{"formula": "amorphous InGaZnO4", "case": "La on In's site, mean over sites, Fermi level at the valence band's top, against double hcp La and tetragonal In", "xc": "r²SCAN", "remark": "the same calculation in HSE06 failed its lab check; a learned potential made the glass", "defect formation enthalpy in charge state +1 [eV]": -4.60, "defect formation enthalpy in charge state 0 [eV]": -4.76}
{"formula": "melt-quenched amorphous Ga₄₀O₆₀ (at.%)", "case": "O-site H, mean over sites, Fermi level at the valence band's top, against H2 molecules and O2 molecules", "xc": "HSE", "remark": "this method failed its lab check; a learned potential made the glass", "defect formation enthalpy in charge state +1 [eV]": 0.61, "defect formation enthalpy in charge state 0 [eV]": 5.19, "defect formation enthalpy in charge state -1 [eV]": 8.26}
{"formula": "melt-quenched amorphous Si₃₃.₃₃O₆₆.₆₇ (at.%)", "case": "interstitial Pt, mean over sites, Fermi level at the valence band's top, against fcc Pt", "xc": "r²SCAN", "remark": "the same calculation in HSE06 failed its lab check; a learned potential made the glass", "defect formation enthalpy in charge state +2 [eV]": 1.24, "defect formation enthalpy in charge state +1 [eV]": 1.66, "defect formation enthalpy in charge state 0 [eV]": 3.65, "defect formation enthalpy in charge state -1 [eV]": 8.62}
{"formula": "rock salt RbF", "case": "neutral F vacancy, neutral, unpaired electrons: 1", "xc": "RPA+ on r2SCAN's orbitals", "remark": "not checked against measurements", "ΔEf referenced to half a gas-phase F₂ molecule [eV]": 6.42}
{"formula": "amorphous Si4O5N2", "case": "F on N's site, mean over sites, Fermi level at the valence band's top, against F2 molecules and N2 molecules", "xc": "HSE", "remark": "this method failed its lab check in oxides; a learned potential made the glass; HSE06 spreads holes too much in silica; a lower structure may be missing; the carrier often lies away from the defect", "defect formation enthalpy in charge state +1 [eV]": -1.38, "defect formation enthalpy in charge state -1 [eV]": 4.15}
{"formula": "melt-quenched amorphous Hf₃₃.₃₃O₆₆.₆₇ (at.%)", "case": "interstitial B, mean over sites, Fermi level at the valence band's top, against α-rhombohedral B", "xc": "r²SCAN", "remark": "the same calculation in HSE06 failed its lab check; a learned potential made the glass", "defect formation enthalpy in charge state +3 [eV]": -7.64, "defect formation enthalpy in charge state +2 [eV]": -4.03, "defect formation enthalpy in charge state +1 [eV]": -1.09}
{"formula": "melt-quenched amorphous Zr₃₃.₃₃O₆₆.₆₇ (at.%)", "case": "Zr-site W, mean over sites, Fermi level at the valence band's top, against bcc W and ω-Zr", "xc": "r²SCAN", "remark": "the same calculation in HSE06 failed its lab check; a learned potential made the glass", "defect formation enthalpy in charge state +2 [eV]": 0.76, "defect formation enthalpy in charge state +1 [eV]": 3.15, "defect formation enthalpy in charge state 0 [eV]": 6.09, "defect formation enthalpy in charge state -1 [eV]": 9.58}
{"formula": "amorphous Zr2Al2O7", "case": "interstitial Cu, mean over sites, Fermi level at the valence band's top, against fcc Cu", "xc": "r²SCAN", "remark": "the same calculation in HSE06 failed its lab check; a learned potential made the glass", "defect formation enthalpy in charge state +3 [eV]": -2.05, "defect formation enthalpy in charge state +2 [eV]": -1.90, "defect formation enthalpy in charge state +1 [eV]": -0.53, "defect formation enthalpy in charge state 0 [eV]": 3.16, "defect formation enthalpy in charge state -1 [eV]": 6.39}